Within PBEsol, BiSbO4 (I41/amd) is found to have an elastic Debye temperature of 298.2 K.